Calculated properties

Within r2SCAN+rVV10, AuSbTe4 [C2/m] is found to have a shear modulus of elasticity of 14.7 GPa, an E-modulus of 38.1 GPa, a Poisson's ratio of 0.30, a mass density of 7.46 g/cm^3, a B of 27.1 GPa and an A^U of 1.2.

Within derived from AMSET without the carriers' screening of phonons (r2SCAN's bands fitted to HSE06's, with spin-orbit coupling), and from the phonons' Boltzmann equation (r2SCAN), half-Heusler TiCoSb [F-43m] is found to have a ZT_max (p-type, T = 900 K, κph scaled from 300 K) of 0.56.